Calculated properties

When a N substitutional on Se in Al2CuAgSe4 in I-42m is calculated with r2SCAN with HSE06 band edges (remark: further charges may be stable), the ZPL position for electron capture by a center of charge 0 is 1.25 eV, the Franck-Condon shift d_FC for capture of an electron by a center of charge 0 is 0.15 eV, the ⟨ħω⟩ (e⁻ capture, initial q = 0) is 53 meV, the lower bound on the Huang–Rhys factor S for electron capture in charge state 0 is 2.8, the classical barrier for nonradiative electron capture in the 0 charge state is 2.00 eV and the PL band maximum ħω_max for radiative capture of a CBM electron in charge state 0 is 1.10 eV.

We ran r2SCAN with HSE06 band edges on N on In's site in InGaN2 in Pmc21 and found that its ZPL position for electron capture by a center of charge +1 is 1.00 eV, its Franck-Condon shift d_FC for capture of an electron by a center of charge +1 is 1.55 eV, its ⟨ħω⟩ (e⁻ capture, initial q = +1) is 22 meV, its lower bound on the Huang–Rhys factor S for electron capture in charge state +1 is 70.9 and its classical barrier for nonradiative electron capture in the +1 charge state is 0.05 eV.